Within rigid-ion Morse (force field), ordered Zr0.5Ti0.5O2 (space group Pnc2) is found to have a unit cell volume of 138.6 Å³, a number of atoms in the cell of 12 and a volume per atom of 11.55 Å³.